crystal  symmetry  system  theory  work function [eV]
tetragonal Sn4S5  I4/m  (001)-oriented surface, 8.3 Å thick layer  DFT (LDA)  4.83